SrSnS3 in Pnma was studied in DFT (r2SCAN), where its isochoric specific heat at 298 K equals 0.382 J/(g K). Ba₃Sb₄Zn₂ in C2/m, #12 was studied in r2SCAN+rVV10, where its states at the Fermi level per eV per atom of its element (Ba 5d) equals 0.19, its states at the Fermi level per eV per atom of its element (Zn 3d) equals 0.007, its states at the Fermi level per eV per atom of its element (Sb 5s) equals 0.032 and its states at the Fermi level per eV per atom of its element (Sb 5p) equals 0.40.